DFT results

YInTe3 in Ama2
functional: r2SCAN+rVV10
shortest In–Te bond length: 2.75 Å
shortest Y–Te bond length: 3.04 Å